- Hg₆S₅Se [P3m1]: Stillinger-Weber (force field) unit cell volume (Z = 1) 307.1 Å³
- Cu₃RhH [Imma]: r2SCAN meta-GGA unit cell volume 205.4 Å³, number of atoms in the cell 20
- Ba₆B₄₁O₁₃ [C2]: r2SCAN meta-GGA cell volume V (240 atoms) 2393 Å³, volume per atom 9.970 Å³
- gallium mononitride (GaN) [P6₃/mmc]: r2SCAN meta-GGA volume of the unit cell 44.93 Å³, number of formula units Z 2
- Hf₅ScSi₄ [P4/m]: r2SCAN meta-GGA unit-cell volume (10 atoms) 180.8 Å³, volume per atom 18.08 Å³
- AuCu4In [F-43m]: HSE06 hybrid DFT cell volume V (24 atoms) 347.6 Å³
- V₃KO₇ [C2/m]: r2SCAN+U unit cell volume (Z = 4) 571.1 Å³, volume per atom 12.98 Å³
- ordered CoPSe₀.₂₅S₀.₇₅ [R3]: DFT (PBEsol) cell volume (hexagonal axes) 469.6 Å³, number of atoms in the cell 36
- lithium chlorite (LiClO₂) [C2/m]: r2SCAN+rVV10 unit cell volume 234.9 Å³, number of atoms in the cell 16, volume per atom 14.68 Å³
- CrSr₃N₃ [P6₃/m]: r2SCAN meta-GGA volume of the unit cell 273.7 Å³, number of formula units Z 2
- ZnCaBr₄ [Cmcm]: r2SCAN+rVV10 unit cell volume (24 atoms) 729.6 Å³
- β-GaAlO₃: MACE-MPA-0 (machine-learned potential) volume of the unit cell (Z = 4) 207.9 Å³
- TiWN2 [P3m1]: PET-OMat-S (machine-learned potential) unit cell volume 48.22 Å³, number of formula units Z 1
- Sn₃Ge₃N₈ [R3]: SevenNet-0 (machine-learned potential) volume of the conventional unit cell (hexagonal axes) 570.8 Å³, number of formula units Z 3
- Al₄Au₄Mg₃ [Immm]: r2SCAN meta-GGA conventional cell volume (Z = 2) 405.7 Å³
- MgPt5P [P4/mmm]: r2SCAN meta-GGA unit cell volume 106.3 Å³, number of atoms in the cell 7